First-principles data

crystal; space group; system; theory; remark; m_e* [mₑ]
trigonal Sn2PtSe6; P-31m; -; r2SCAN+rVV10; -; 0.49
orthorhombic Ag2CdGeS4; Pmn21; -; r2SCAN; -; 0.18
orthorhombic RbCuZnF6; Imma; -; r2SCAN; -; 3.50
rhombohedral CsZn2(BO3)F2; R32; -; r2SCAN; -; 0.54
triclinic ordered Sn0.25Ge0.75SeS; P1; -; LDA; -; 0.60
monoclinic RuSbTe; P21; -; r2SCAN; -; 1.70
trigonal In2GaTeSe2; P3m1; -; r2SCAN+D3(BJ); -; 0.13
orthorhombic YSeI; Pmmn; -; r2SCAN+rVV10; -; 1.00
monoclinic AgIrF5; C2/c; -; r2SCAN; -; 9.80
tetragonal KMoO(PO4)Cl; P4/nmm; -; r2SCAN+U; -; 10.00
cubic Rb4CdPu3O12; Im-3m; -; r2SCAN; -; 3.90
Rb2TcCl6; I4/mmm; -; r2SCAN+rVV10; -; 2.30
trigonal CsLiReBr6; P-31c; -; r2SCAN+rVV10; -; 9.40
Mg2AlAsN4; Pmn21; -; r2SCAN; -; 0.31
monoclinic SrMnO4; P21/c; -; r2SCAN+U; -; 6.20
Y2In3UTe6; C2/m; -; r2SCAN+rVV10; -; 0.55
CoAsO4; C2/m; sheet, 2 layers; LDA; -; 0.83
InGa3PSb3; Amm2; -; TASK; -; 0.06
monoclinic In2SSe2; C2/m; -; r2SCAN+D3(BJ); -; 0.58
orthorhombic Ca2PdF6; Cmce; -; r2SCAN; -; 44.00
tetragonal Tl2MnSiSe4; I-42m; -; r2SCAN; -; 0.33
monoclinic SrMn6O12; C2/m; -; r2SCAN+U; -; 3.80
tetragonal ordered Ba0.25Sr0.25Ca0.5Te2; P422; -; HLE17; -; 0.48
rhombohedral Sr2Ca(BO3)2; R-3m; -; r2SCAN; -; 0.55
Al2AsS4; P4/nnc; -; r2SCAN; -; 2.80
tetragonal Rb2NaSbO4; I-4; -; PBEsol; -; 0.45
MgPb2ZnSe4; P-42m; -; PBEsol; -; 0.28
monoclinic C4H5ClN2O4; P21/c; at 6 GPa; r2SCAN+D3(BJ); -; 2.12
monoclinic K2Li2HfSe4; C2/m; -; rev-vdW-DF2; doubtful; 0.45
C14H14N2O2S2; P-1; -; r2SCAN+rVV10; -; 5.70
Ca2BiNbO6; C2/m; -; r2SCAN; -; 0.50
monoclinic C6H14O9; C2/c; -; r2SCAN+rVV10; -; 6.00